Computed values

Within EAM (force field), WMo2Al (space group Ama2) is found to have a cell volume (Z = 4) of 264.1 Å³ and a volume per atom of 16.50 Å³.
Within r²SCAN, Pb3Cd2O8 (space group P4332) is found to have a cell volume (Z = 4) of 810.7 Å³.
Within PET-OMat-S (machine-learned potential), Sc2SnSeS3 (space group Cm) is found to have a cell volume of 346.7 Å³, a number of formula units Z of 2 and a volume per atom of 24.77 Å³.
Ti3Ir2NiIn2Al (space group Amm2) was studied in PBEsol, where its cell volume (18 atoms) equals 281.1 Å³.
α-quartz SiO2 (space group P3_221) was studied in non-SCC DFTB (tight binding), where its cell volume (9 atoms) equals 110.6 Å³ and its volume per atom equals 12.29 Å³.
Within r2SCAN+U, CuMgP2O7 (space group P2_1/c) is found to have a cell volume (44 atoms) of 473.4 Å³.
Within PET-OMat-S (machine-learned potential), CrMoB4 (space group P6/mmm) is found to have a cell volume (Z = 2) of 98.24 Å³.
Within r²SCAN, Ba4CePd3O12 (space group C2/m) is found to have a cell volume (40 atoms) of 596.8 Å³.
Mo2AlC MAX phase (space group P63/mmc) was studied in r²SCAN, where its cell volume equals 105.7 Å³, its number of formula units Z equals 2 and its volume per atom equals 13.21 Å³.
Within r²SCAN, La3Co2Si2N3 (space group I4/mmm) is found to have a cell volume (20 atoms) of 316.2 Å³.
Ag2ZnSnS3Se (space group Cm) was studied in PBEsol, where its cell volume equals 368.2 Å³, its number of atoms in the cell equals 16 and its volume per atom equals 23.01 Å³.
Within r²SCAN, LiBa2AuO4 (space group P4/mmm) is found to have a cell volume (8 atoms) of 128.0 Å³ and a volume per atom of 16.00 Å³.
Ag2FeCuP2O8 (space group P-4) was studied in PBEsol, where its cell volume (14 atoms) equals 183.1 Å³.
ZrPtSi (space group F-43m) was studied in r²SCAN, where its cell volume (Z = 4) equals 227.7 Å³.
Within PBEsol, SiGe10C3 (space group Imm2) is found to have a cell volume (28 atoms) of 497.2 Å³.
Na5CuP2 (space group P63/mmc) was studied in r²SCAN, where its cell volume (16 atoms) equals 353.8 Å³.
Within LAK, NaIn2SbTe2 (space group I-4m2) is found to have a cell volume of 468.4 Å³ and a number of formula units Z of 2.
AgAu3Si4P4 (space group P6_3mc) was studied in r²SCAN, where its cell volume (24 atoms) equals 489.4 Å³.
Within r²SCAN, SrCu2Mn2S4 (space group P2/m) is found to have a cell volume (Z = 1) of 187.6 Å³.
Nb3CrAl2Ge2 (space group P3m1) was studied in PBEsol (remark: not the ground state), where its cell volume equals 127.4 Å³ and its number of formula units Z equals 1.
BiInTe3 (space group P21/m) was studied in HSE06+D3, where its cell volume equals 399.8 Å³ and its number of formula units Z equals 2.
Sr2YS3 (space group I4/mmm) was studied in PBEsol, where its cell volume equals 287.9 Å³ and its number of atoms in the cell equals 12.
Fe3Te (space group Pmmn) was studied in r²SCAN, where its cell volume (8 atoms) equals 141.0 Å³.
LaMoP3 (space group Ama2) was studied in PBE (remark: doubtful: it relaxed to a cell whose proportions differ from the given one's by over 8%), where its cell volume (Z = 4) equals 529.7 Å³ and its volume per atom equals 26.48 Å³.